compound, symmetry, system, method, E_f (unrelaxed) [eV], ΔM_net [Bohr magnetons]
La5Ir2, C2/c, "neutral Ir vacancy, Ir-rich", DFT-r2SCAN, 2.60, 0.2